Ta7O16(BO3) (Pm)
functional: DFT (r2SCAN)
unit cell volume (Z = 1): 365.3 Å³

TiAl (No. 51)
functional: optB88-vdW
unit cell volume: 64.46 Å³
number of atoms in the cell: 4
volume per atom: 16.11 Å³

RuCo6Ag3 (No. 156)
functional: MACE-MPA-0 (machine-learned potential)
unit cell volume (Z = 1): 135.3 Å³

beta-TeI
functional: r2SCAN+rVV10
unit cell volume (Z = 8): 619.7 Å³
volume per atom: 38.73 Å³